Formula, Symmetry, Theory, Remark, Result
GeH3Cl, Cmc21, r2SCAN+D3(BJ), -, unit cell volume (Z = 4) 317.4 Å³
monoclinic K2ThSe3, C2/m, r2SCAN+rVV10, -, unit cell volume 763.0 Å³; number of atoms in the cell 24; volume per atom 31.79 Å³
Ca2LiPt4Ge3, P-4m2, r2SCAN meta-GGA, -, unit cell volume (Z = 1) 183.0 Å³
monoclinic Fe5SiO8, P21/c, r2SCAN+U, -, unit cell volume (56 atoms) 591.4 Å³
hexagonal NdZnIn, P63/mmc, r2SCAN meta-GGA, -, unit cell volume 146.9 Å³; number of atoms in the cell 6
monoclinic Sr2CrNbO6, C2/m, HSE06 hybrid DFT, not the ground state, unit cell volume 243.3 Å³; number of formula units Z 2
cubic W6NiGa, Pm-3, r2SCAN meta-GGA, -, unit cell volume (8 atoms) 120.2 Å³
tetragonal NaLi2CaF5, P4/mmm, r2SCAN meta-GGA, -, unit cell volume 103.3 Å³; number of formula units Z 1